Calculated properties

1. YCrO$_3$ (yttrium chromite) (#62): PET-OMat-S (machine-learned potential) (remark: not the ground state) unit-cell volume (Z = 4) 227.6 Å³, volume per atom 11.38 Å³
2. tetragonal Cs2PtCl4F2 (I4/mmm): r2SCAN+rVV10 cell volume 477.9 Å³, number of formula units Z 2, volume per atom 26.55 Å³
3. Cs$_3$Na$_2$I$_5$ (#71): r2SCAN+rVV10 unit cell volume 870.4 Å³, number of formula units Z 2
4. NaIn$_2$GaF$_6$ (#225): DFT-PBEsol cell volume 590.9 Å³, number of atoms in the cell 40
5. TlInCl2F4 (C2/m): r2SCAN+D3(BJ)-ATM conventional cell volume 283.6 Å³, number of formula units Z 2
6. LiInBi (#216): DFT (r2SCAN) unit cell volume 299.3 Å³, number of formula units Z 4
7. MgRuIn (#63): DFT (r2SCAN) unit cell volume 210.5 Å³, number of atoms in the cell 12
8. W$_2$CoNiAl$_4$ (#123): DFT-PBEsol unit cell volume 106.6 Å³, number of formula units Z 1
9. Pd2LiBi (Fm-3m): SevenNet-0 (machine-learned potential) unit cell volume (16 atoms) 283.4 Å³
10. Eu$_3$O$_3$Br$_2$ (#129): DFT-PBE volume of the conventional unit cell 357.6 Å³, number of formula units Z 2, volume per atom 22.35 Å³
11. Au3CuSn3 (R-3): SG4 volume of the unit cell (hexagonal axes) 845.1 Å³, number of atoms in the cell 42
12. alpha-molybdenum disilicide: DFT-PBEsol cell volume 79.71 Å³, number of formula units Z 2
13. Y2Ti2O5S2 (I4/mmm): r2SCAN+rVV10 conventional cell volume (22 atoms) 324.1 Å³
14. UIr2Si2 (P4/nmm): DFT (r2SCAN) (remark: not the ground state; doubtful) cell volume (10 atoms) 167.7 Å³
15. Ti$_4$Fe$_5$Al (#123): SevenNet-l3i5 (machine-learned potential) volume of the unit cell (Z = 1) 126.5 Å³, volume per atom 12.65 Å³
16. In(SeO$_3$)Cl (#62): r2SCAN+rVV10 cell volume (24 atoms) 395.3 Å³